Computed values

At the r2SCAN meta-GGA level, Cu2MgV2O8 (space group C2/m) shows an effective mass of electrons along the crystallographic b axis of 7.6 m_e and an electron effective mass along c of 12 m_e.